Q: What does r²SCAN give for AlNbO4 (P2/c)?
A: The volume of the conventional unit cell (Z = 2) is 120.4 Å³ and the volume per atom is 10.03 Å³.

Task: estimate the r²SCAN result for Sr2OSe (P4/nmm, no. 129).
Answer: volume of the conventional unit cell (8 atoms) 199.5 Å³

Task: estimate the MS-B86bl result for Hf2NiSi2 (P4/mbm, no. 127).
Answer: volume of the conventional unit cell 155.0 Å³ and number of atoms in the cell 10

Q: What does HSE06 give for NaLi2Rh3S6 (R-3, no. 148)?
A: The volume of the conventional unit cell (hexagonal axes, Z = 3) is 590.6 Å³.

Task: estimate the HSE06 result for gadolinium dicarbide (GdC2) (C2/m, no. 12).
Answer: volume of the conventional unit cell (Z = 4) 164.0 Å³ and volume per atom 13.67 Å³

Q: What does r2SCAN+SOC give for Ta3Ru4Zn (R-3m, no. 166)?
A: The volume of the conventional unit cell (hexagonal axes, Z = 3) is 361.8 Å³.

Task: estimate the r²SCAN result for SrPbTi2O6 (Amm2, no. 38).
Answer: volume of the conventional unit cell (20 atoms) 245.3 Å³

Task: estimate the PBE+U result for Sr3CoAlO6 (R-3c, no. 167).
Answer: volume of the conventional unit cell (hexagonal axes) 837.5 Å³, number of formula units Z 6 and volume per atom 12.69 Å³

Task: estimate the r²SCAN result for CaLa2Au3 (P4/mmm, no. 123).
Answer: volume of the conventional unit cell 155.4 Å³ and number of atoms in the cell 6

Task: estimate the PET-OMat-S (machine-learned potential) result for NiFeCo6 (Cmmm, no. 65).
Answer: volume of the conventional unit cell (16 atoms) 175.3 Å³

Task: estimate the PET-OMat-S (machine-learned potential) result for IrNi2InB (P4/mmm, no. 123).
Answer: volume of the conventional unit cell 64.65 Å³ and number of atoms in the cell 5

Task: estimate the PET-OMat-S (machine-learned potential) result for MgVCrO4 (Imma, no. 74).
Answer: volume of the conventional unit cell (28 atoms) 310.9 Å³

Task: estimate the MACE-MPA-0 (machine-learned potential) result for MgZnO2 (Fd-3m, no. 227).
Answer: volume of the conventional unit cell 633.2 Å³ and number of atoms in the cell 64

Q: What does r2SCAN+rVV10 give for Rb2BaPdV2O8 (P-1, no. 2)?
A: The volume of the conventional unit cell is 225.8 Å³ and the number of atoms in the cell is 14.

Q: What does r2SCAN+U give for CaBiFeO4 (P2_1/c, no. 14)?
A: The volume of the conventional unit cell is 431.2 Å³ and the number of formula units Z is 4.

Q: What does r2SCAN+rVV10 give for Hf3Zr2ScCoBi2 (Ama2)?
A: The volume of the conventional unit cell (Z = 4) is 769.4 Å³.